Calculated properties

When 1T-TaS₂ (space group P3̄m1) is calculated with rev-vdW-DF2, the cell volume (Z = 1) is 57.57 Å³.
When MgCdCo2O4 (space group Pm) is calculated with PET-OMat-S (machine-learned potential) (remark: not the ground state), the cell volume (8 atoms) is 106.9 Å³.
We ran DFT-LDA on LiPt₇ (space group Fm3̄m) and found that its cell volume (Z = 4) is 456.6 Å³.
When Li₂In₂SiS₆ (space group Cc) is calculated with r²SCANh, the cell volume is 979.0 Å³ and the number of atoms in the cell is 44.